Computed values

Q: What does rVV10 give for magnesium tin zinc oxide (MgSn₄ZnO₆) [Cm]?
A: The unit cell volume (24 atoms) is 441.5 Å³ and the volume per atom is 18.40 Å³.

Task: estimate the DFT-r2SCAN result for CuTaF6 [P312].
Answer: unit cell volume (Z = 1) 109.3 Å³ and volume per atom 13.66 Å³

Task: estimate the DFT-PBEsol result for calcite-type gallium borate.
Answer: cell volume V (hexagonal axes, 30 atoms) 258.6 Å³

Q: What does r2SCAN+rVV10 give for FrICl₂ [R3̄m]?
A: The conventional cell volume (hexagonal axes, Z = 3) is 425.8 Å³.

Task: estimate the PET-MAD-S 1.6 (machine-learned potential) result for the V-Ir-Zn compound V₂Ir₃Zn [P4/mmm].
Answer: volume of the conventional unit cell 82.24 Å³ and number of atoms in the cell 6

Q: What does OFR2 give for vulcanite copper monotelluride?
A: The volume of the unit cell is 92.00 Å³, the number of formula units Z is 2 and the volume per atom is 23.00 Å³.

Task: estimate the r2SCAN+rVV10 result for LaSnOTe₂ [P4/nmm].
Answer: unit cell volume (Z = 2) 280.4 Å³ and volume per atom 28.04 Å³

Q: What does r2SCAN+U give for Li₄Co₃Sn₃Sb₂O₁₆ [Cm]?
A: The cell volume V is 625.0 Å³ and the number of atoms in the cell is 56.

Q: What does r2SCAN+rVV10 give for beryllium cadmium tin arsenide (BeCdSn₂As₄) [I4̄2m]?
A: The unit-cell volume is 395.2 Å³, the number of atoms in the cell is 16 and the volume per atom is 24.70 Å³.

Q: What does DFT-r2SCAN give for vanadium nickel germanide (VNi₂Ge) [P2₁/m]?
A: The cell volume V (Z = 2) is 96.21 Å³.

Task: estimate the DFT-PBEsol result for the Ta-Re-W compound Ta₂Re₄W [C2/m].
Answer: unit cell volume 217.3 Å³, number of atoms in the cell 14 and volume per atom 15.52 Å³

Task: estimate the DFT-PBEsol result for AgCuZnSiTe₄ [I4̄].
Answer: unit-cell volume 439.4 Å³ and number of atoms in the cell 16